[r2SCAN+U] monoclinic barium nickel neptunium oxide BaNiNpO₆ [No. 5]: unit cell volume = 280.6 Å³, number of atoms in the cell = 18
[r2SCAN+rVV10] ScRuC2 [P4/nmm]: unit cell volume = 92.76 Å³, number of atoms in the cell = 8
[rev-vdW-DF2] MoS3 [P21/m]: unit-cell volume = 139.3 Å³, number of atoms in the cell = 8
[PBEsol+D3] tetragonal mercury sulfide HgS [No. 136]: volume of the conventional unit cell = 208.0 Å³, number of atoms in the cell = 8, volume per atom = 26.00 Å³
[MACE-MPA-0 (a learned potential that was trained on PBE), at its own relaxed structure and not DFT's] orthorhombic PtGe: cell volume = 134.2 Å³, number of atoms in the cell = 8
[r2SCAN+SOC] RbKTl2Br4 [P2/m]: conventional cell volume (8 atoms) = 304.1 Å³, volume per atom = 38.01 Å³
[r2SCAN+D4] orthorhombic europium bismuth tungsten oxide EuBiW₂O₉ [No. 62]: volume of the conventional unit cell = 725.9 Å³, number of atoms in the cell = 52
[MACE-MPA-0 (machine-learned potential)] rhombohedral Hg₂Zn₅S₆Se [No. 160]: unit cell volume (hexagonal axes, Z = 3) = 942.4 Å³, volume per atom = 22.44 Å³
[MACE-MPA-0 (machine-learned potential)] cubic intermetallic TiTaMo₂ [No. 225]: conventional cell volume = 264.2 Å³, number of formula units Z = 4
[PBEsol] trigonal intermetallic Pd₉MgZn₂ [No. 164]: unit cell volume (Z = 1) = 173.2 Å³
[HISS] Zr3Ti3Zn2Si [P-62m]: cell volume V = 162.6 Å³, number of formula units Z = 1
[HSE06] MnFeSi8 [Cmmm] (remark: doubtful): cell volume (20 atoms) = 284.0 Å³
[PET-OMat-S (machine-learned potential)] tetragonal intermetallic Ca₂MgAg₄Ga₃ [No. 115] (remark: doubtful: it relaxed to a cell whose proportions differ from the given one's by over 8%): volume of the unit cell (Z = 1) = 216.7 Å³
[r2SCAN] Ag2Cd(CO3)2 [R-3]: volume of the unit cell (hexagonal axes) = 401.9 Å³, number of atoms in the cell = 33
[PBEsol] triclinic yttrium gallium aluminum nitride YGaAlN₃ [No. 1]: conventional cell volume = 305.3 Å³, number of formula units Z = 4
[PBE] rhombohedral V₃HC₂O₂ [No. 166]: volume of the unit cell (hexagonal axes, 24 atoms) = 205.7 Å³